DFT results

Crystal  Symmetry  Functional  Result
calcium lead fluoride CaPbF$_{4}$  P4/mmm, No. 123  PET-OMAD-S (machine-learned potential)  unit cell volume 90.90 Å³; number of formula units Z 1
ReSeTe  P-6m2  PBE+D3(BJ)  unit cell volume (6 atoms) 129.8 Å³
SrBa$_{2}$SiCl$_{2}$  Immm, No. 71  DFT-HSE06  unit cell volume 423.2 Å³; number of formula units Z 2; volume per atom 35.26 Å³
Ti$_{4}$C$_{3}$N  R-3m, No. 166  DFT-r2SCAN  unit cell volume (hexagonal axes, 24 atoms) 239.3 Å³; volume per atom 9.970 Å³
Sr2Ga3  Cmcm  r2SCAN+rVV10  unit cell volume (Z = 4) 549.6 Å³
Pd3P4S2  P21/c  r2SCAN+rVV10  unit cell volume 318.2 Å³; number of formula units Z 2
AgRuF8  P4/nmm  DFT-PBE  unit cell volume 440.8 Å³; number of formula units Z 2; volume per atom 22.04 Å³
InLiK$_{2}$Br$_{2}$Cl$_{4}$  P1, No. 1  DFT-PBEsol  unit cell volume (10 atoms) 322.3 Å³
In3AlAs2Sb2  P-4m2  MACE-MPA-0+D3(BJ) (machine-learned potential)  unit cell volume 238.1 Å³; number of atoms in the cell 8
rock-salt HfN  -  DFT-PBE  unit cell volume (Z = 4) 92.08 Å³; volume per atom 11.51 Å³
lanthanum platinum antimonide LaPtSb  F-43m, No. 216  DFT-r2SCAN  unit cell volume (Z = 4) 319.9 Å³; volume per atom 26.66 Å³
KIF6  R-3  r2SCAN+D4  unit cell volume (hexagonal axes, Z = 3) 367.0 Å³